Simulation summary

When trigonal CdZn5S6 in #156 is calculated with Stillinger-Weber (force field), the unit cell volume (Z = 1) is 246.8 Å³ and the volume per atom is 20.56 Å³.
We ran rigid-ion Morse (force field) on monoclinic ZnSnO3 in #12 and found that its unit cell volume (Z = 4) is 242.4 Å³.
We ran r2SCAN on tetragonal HfTa4C5 in #139 and found that its unit cell volume (Z = 2) is 226.8 Å³.
We ran PBEsol on hexagonal MoRu5 in #187 and found that its unit cell volume is 81.91 Å³ and its number of formula units Z is 1.